First-principles data

Compound & Space group & System & Functional & Result \\
\hline
ScPaV$_2$O$_8$ & I$\bar{4}$, no. 82 & - & r2SCAN + SOC & spin part of the magnetisation 0.17 T \\
AuZn(001) slab & P2$_1$3, no. 198 & 7.5 Å thick layer & PET-OMat-S (machine-learned potential) & surface energy per unit area 0.65 J m-2 \\